Computed values

VIrCoNi in Pmmm
functional: MACE-MPA-0 (machine-learned potential)
unit cell volume (4 atoms): 49.11 Å³

MgMnPt2 in Cmmm
functional: HSE06
cell volume (8 atoms): 123.6 Å³
volume per atom: 15.45 Å³